DFT results

Formula  Space group  System  Functional  Remark  Result
LiNiPt₂O₆  C2/m  -  r2SCAN+U  -  volume 11.5 Å³ per atom
PtCo₄Ni₃  Pmm2  biaxial ε∥ = +1%, (010) plane  PBEsol+DMFT  -  largest lasting moment of a d shell in the paramagnet 1.233 μB; largest instantaneous moment of a d shell 1.746 μB; mass enhancement of the quasiparticles 2.626
ZrNbBi  I4/mmm  -  r2SCAN meta-GGA  -  resistivity times mean free path along worst axis 35.9 ×10⁻¹⁶ Ω m²
Fe₇Al₂  P-3m1  biaxial ε∥ = +3.6%, (0001) plane  PBEsol+DMFT  -  calculated band gap 0.00 eV
Ba₃MnTi₂O₈  P-3m1  -  r2SCAN+U  -  mean Bader basin volume (Ba) 23.7 Å³; mean Bader basin volume (Mn) 9.8 Å³; mean Bader basin volume (Ti) 8.1 Å³; mean Bader basin volume (O) 15.7 Å³
Mg3V2O8  R-3m  -  r2SCAN + SOC  -  valence spin splitting 0.00 meV; valence spin splitting coefficient α 0.00 eV Å; conduction spin splitting 0.00 meV; conduction spin splitting coefficient α 0.00 eV Å
Ti₃Fe₂Al(101) surface  P4/mmm  5.6 Å thick film  GGA-PBEsol  -  density of states within about 0.2 eV of the Fermi level 1.157 states/eV per atom
Tl₂Pt₂O₇  Fd-3m  -  r2SCAN shifted to the HSE06 gap  -  direct absorption at 589 nm 0.0069 per μm; efficiency of an ideal solar cell 0.5 μm thick by direct absorption 4.4 %
DyAlWO₆  Pna2₁  -  r2SCAN meta-GGA  4f moments left out  net moment 0.00 μB per atom
AlGaAs₂(001) (P-4m2) [zincblende (100)] on Ba₃In₂O₆(001) (I4/mmm)  -  -  r2SCAN+rVV10  -  shortest distance across 1.90 Å; interface dipole 2.36 eV
Cu₃BS₄  I-42m  -  r2SCAN meta-GGA  -  density 4.37 g/cm³; energy above competing phases -18 meV/atom; cohesive energy 4.11 eV/atom; states at Fermi level 0.59 per eV per atom
alpha-BaZn₂As₂  Pnma  -  r2SCAN meta-GGA  -  isochoric specific heat at 298 K 0.287 J/(g K)
Lu4Au3Li  P4/mmm  -  HSE06 hybrid DFT  -  energy of formation -0.66 eV per atom
glassy 77SiO₂–23ZnO (mol%)  -  -  r2SCAN with HSE06's shift  a learned potential made the glass  calculated Tauc gap 5.100 eV; refractive index at 633 nm 1.530
RbMg₄P₂Bi  P4/mmm  -  r2SCAN+D3(BJ)  -  volume 26.7 Å³ per atom
In₅GaAs₂Sb₄  P3m1  -  GGA-PBEsol  -  elastic constant C44 18.97 GPa; Poisson's ratio (Hill average) 0.293; Vickers hardness (empirical estimate) 3.371 GPa; longitudinal speed of sound in a polycrystal 3.683 km/s; transverse speed of sound in a polycrystal 1.994 km/s; elastic Debye temperature 209.6 K
CuPtO₄  P2₁/c  -  r2SCAN+U  -  volume 10.3 Å³ per atom
Hf₄IrAg  P4/mmm  -  r2SCAN meta-GGA  -  field gradient Vzz (Ag) -6.03 ×10²¹ V/m²; field gradient's asymmetry (Ag) 0.00
CaBi₂UO₈  Cmmm  -  r2SCAN meta-GGA  -  volume 15.2 Å³ per atom
Eu2In  Pnma  (100) surface, ending in Eu over Eu  r2SCAN meta-GGA  -  outer atoms move out from slab middle (Eu) -0.03 Å
CaHgGe  P6₃mc  -  r2SCAN meta-GGA  -  absorption of a small sphere in water (400 to 700 nm) 8.7 μm²/μm³; absorption of a small sphere in water (700 to 1350 nm) 2.1 μm²/μm³
TlNiInF₆  P312  -  r2SCAN+U  -  electron density of states mass 0.40 m_e; effective density of conduction states at 300 K 6.4e+18 per cm³; distance to the next conduction band of its spin 0.63 eV; distance to the conduction bottom of the other spin 0.06 eV; hole mass 1.8 m_e; hole density of states mass 1.7 m_e
P-3m1 Sb2Te(0001) on P-3m1 Ge2Sb2Te5(0001)  -  -  r2SCAN+rVV10  -  shortest distance across 3.57 Å; interface dipole -0.120 eV
K(HF)(H2PO4)  P21/c  holes  r2SCAN + SOC  The holes are so heavy that they may hop rather than move in bands, which the calculation assumes  highest power factor over relaxation time (900 K) 6.2 ×10¹⁰ W/(m K² s)
K₂PtBr₄  P4/mmm  -  r2SCAN+rVV10 and r2SCAN  -  electron Frohlich coupling 3.45; electron polaron binding 59 meV; electron polaron mass 1.8 m_e; mean longitudinal polar phonon 16 meV
Sr3GdCoO6  R-3c  -  r2SCAN+U  -  effective density of valence states at 300 K 5.3e+19 per cm³; distance to the next valence band of its spin 0.18 eV; distance to the valence top of the other spin 0.05 eV
C₃₄H₂₆O₄  P-1  -  r2SCAN+rVV10 shifted to the HSE06 gap  -  refractive index at long wavelengths 2.00; electronic permittivity 4.01; birefringence at long wavelengths 0.709; birefringence at 589 nm 0.333; onset of direct absorption at 1 per μm 1.88 eV; calculated onset above band gap 0.03 eV
Rb₂TeBr₄F₂  C2/m  -  HSE06 hybrid DFT  -  calculated least direct gap 3.23 eV; calculated band gap with spin-orbit coupling 2.79 eV; calculated least direct gap with spin-orbit coupling 3.09 eV
TlPdIO6  P312  -  r2SCAN meta-GGA  -  electron mass (in the ab plane) 1.2 m_e; electron mass (along c) 2.7 m_e
Li₃PdSc₃O₈  R-3m  -  r2SCAN meta-GGA  -  electrons per atom (filled shells, Pd 4d) 7.9; band centre from the valence band top (filled shells, Pd 4d) -3.43 eV; electrons per atom (filled shells, Sc 3d) 1.2; band centre from the valence band top (filled shells, Sc 3d) -2.68 eV; electrons per atom (filled shells, O 2p) 5.0; band centre from the valence band top (filled shells, O 2p) -2.19 eV
θ-Fe₄Al₁₃  -  -  r2SCAN+D3  -  volume 13.9 Å³ per atom
Ga₄BiAs₃  P-43m  -  r2SCAN+rVV10  -  colour CIELAB (L*) 69; colour CIELAB (a*) 1; colour CIELAB (b*) -1; colour CIELAB (C*) 1